Simulation summary

Within r2SCAN with HSE06 band edges, interstitial H in MgP2 (P43212) is found to have a (+/−) CTL above the VBM of 1.27 eV and a (+/−) CTL below the CBM of 0.89 eV.
Within OFR2, monoclinic AlGa4In3As8 (Pm) ((010)-plane biaxial strain: +1%) is found to have an E(ε) − E(0) of 1.641 meV per atom and an average in-plane stress (tensile positive) of 1.282 GPa.
Within r2SCAN, a (001) film of Ni3Nb (approximately 14 Å thick, with Sb on the outermost Nb sites) is found to have a near-Fermi-level density of states (DOS, window half-width ≈ 0.2 eV) of 0.620 states/eV per atom.
Within PET-MAD-S 1.6 (machine-learned potential), trigonal HfCu2P2 (P-3m1) (under 4 GPa pressure) is found to have a lowest q = 0 optical phonon frequency ν_opt (minus sign if imaginary) of 111.6 1/cm.
Within GW (G0W0@r2SCAN), triclinic Ti4O7 (tetratitanium heptaoxide) (P1) is found to have a renormalisation factor Z at the valence-band maximum of 0.60 and a renormalisation factor Z at the conduction-band minimum of 0.64.
Within r2SCAN, SrAu2Ga (R-3m) is found to have a lightness (L*) of 85, an a* value of -6, a b* (CIELAB color) of 24 and a CIELAB chroma of 24.
tetragonal CdZn7Ba2 (P-4m2) (-2% [110] uniaxial strain) was studied in SevenNet-0 (machine-learned potential), where its atomic volume equals 23 A^3/atom.
the PdTe2/1L PbI2 junction was studied in r2SCAN+rVV10, where its unrelaxed separation energy per unit area equals 0.195 J m-2, its equilibrium interlayer distance deq equals 3.66 angstrom, its WF of the contact equals 4.796 eV and its vacuum level (VL) shift due to the added sheet equals -0.138 eV.
trigonal GaBiSeO6 (P312) was studied in HSE06 (remark: doubtful: two programs disagree under PBEsol), where its heat of formation equals -1.2 eV per atom.
Within r2SCAN, orthorhombic Sn3GaBa4 (Pmm2) is found to have a single-crystal elastic constant C44 of 13.6 GPa, a single-crystal elastic constant C55 of 12.8 GPa and a single-crystal elastic constant C66 of 30.1 GPa.
Sr2Ag2In3 (C2/m) was studied in r2SCAN, where its ε″ (interband, 3 eV) equals 8.3 and its ε″ (interband, 5 eV) equals 3.2.
Within r2SCAN and r2SCAN+rVV10, monoclinic BaGa4Se7 (BGSe) (Pc) is found to have a max. polar LO freq. of 299 1/cm.
Within r2SCAN + spin-orbit coupling, electrons in tetragonal SrTiO3 (strontium titanium trioxide) (P4mm) is found to have a (S²σ/τ)_max at T = 300 K subject to abs(S) ≥ 100 μV/K of 19 ×10¹⁰ W/(m K² s).
Within r2SCAN, cubic Tl2PdF6 (Fm-3m) is found to have a lowest q = 0 optical phonon frequency ν_opt (minus sign if imaginary) of 44.17 1/cm, a mean clamped-ion dielectric constant of 2.981, a direction-averaged n(0) of 1.727 and a Δn (ne − no) of 0.000.
H_i in hexagonal AgLa3SiS7 (P6_3) (Δμ at the growth limit of lowest defect ΔHf) was studied in r2SCAN with HSE06 band edges, where its formation energy with the Fermi level at midgap equals 1.60 eV.
CaBi2O6 (P-31m) was studied in MACE-MPA-0 (machine-learned potential) (remark: without LO-TO splitting), where its ω_max(Γ) equals 567 1/cm.
Within r2SCAN, Ca5MgTe5S (Cm) (remark: doubtful) is found to have an average electron effective mass of 0.39 m_0.
Within r2SCAN, orthorhombic GaV3C (Cmcm) is found to have an ε″ (interband, 3 eV) of 16 and an ε″ (interband, 5 eV) of 9.8.
a (100)-oriented orthorhombic AlIrO4 surface (Cmmm) (9.3 Å thin film) was studied in r2SCAN, where its work function equals 7.2 eV.
rhombohedral Ba2NaKBr6 (R3) ((0001)-plane biaxial strain: +1.5%) was studied in r2SCAN+SOC, where its atomic volume equals 40 A^3/atom.
Within MS2, filled skutterudite Ru4LaSb12 is found to have a unit cell dimension a of 9.295 angstrom. Experiment gives it a = 9.278 Å (filled skutterudite, high-pressure synthesis).
Within HSEsol, orthorhombic Cd4Se3S (Pmn2_1) is found to have a calculated direct band gap of 1.62 eV, a calculated band gap with SOC of 1.51 eV, a crystallographic density Dx of 5.51 g/cm3 and a signed distance to the hull of all other phases (positive above) of 2 meV per atom.
Within r2SCAN with HSE06 band edges, Fe_Mg in rock-salt magnesium selenide (Fm-3m) is found to have a ZPL of the conduction-band-to-defect transition (initial charge state +1) of 1.78 eV, a relaxation energy E_rel (electron capture, initial charge +1) of 0.38 eV, an avg. phonon energy (e⁻ capture at q = +1) of 32 meV, a lower limit of the Huang-Rhys parameter for electron capture at q = +1 of 11.8, a classical barrier for electron capture by multiphonon emission at a center of charge +1 of 1.27 eV and a PL peak position for radiative electron capture by the +1 charge state of 1.40 eV.
Within HSE06 + spin-orbit coupling, electrons in orthorhombic SrBaGe (Pnma) is found to have a thermoelectric power at 300 K and a carrier density of 1e+18 cm⁻³ of -308 μV K⁻¹, a thermoelectric power at 300 K and a carrier density of 1e+19 cm⁻³ of -134 μV K⁻¹ and a thermoelectric power at 300 K and a carrier density of 1e+20 cm⁻³ of -43 μV K⁻¹.
Within r2SCAN, hexagonal Ir3Ca5O12 (P-62m) (evaluated at temperature T = 600 K) is found to have a force from third-order IFCs as % of that from second-order IFCs at classical thermal displacements of 22, a 4ph percentage of the scattering rate of heat-carrying modes of 14 and an off-diagonal contribution to lattice thermal conductivity in percent of 9.
Within r2SCAN, orthorhombic WO2Cl2 (tungstyl chloride) (Pmc2_1) is found to have a refractive index na (E ∥ a) of 1.785, a nb of 1.884 and a refractive index for polarisation parallel to the c-axis of 1.944.
Within r2SCAN, LiFeBr2I2 (C2) is found to have a maximum site-projected spin moment of 3.802 Bohr magnetons.
spinel Rh2NiS4 was studied in r2SCAN (remark: without LO-TO splitting), where its ω_max(Γ) equals 370 1/cm.
Ba2CdGe2O7 (P-421m) was studied in r2SCAN, where its average electron effective mass equals 0.41 m_0.
In5PSb4 (Cmmm) was studied in HSE06, where its near-Fermi-level density of states (DOS, window half-width ≈ 0.2 eV) equals 0.366 states/eV per atom.
monoclinic AuSb2Se (C2/m) was studied in r2SCAN, where its number of electrons in occupied 4p states per Se atom equals 4.3 and its occupied Se 4p band centre relative to EF equals -3.47 eV.
Within HSE06, Al_Ta in B-ditantalum pentoxide (remark: further charges may be stable) is found to have a (0/−) CTL above the VBM of 1.12 eV, a (0/−) CTL below the CBM of 3.58 eV, a (−/2−) CTL above the VBM of 1.26 eV and a (−/2−) CTL below the CBM of 3.44 eV.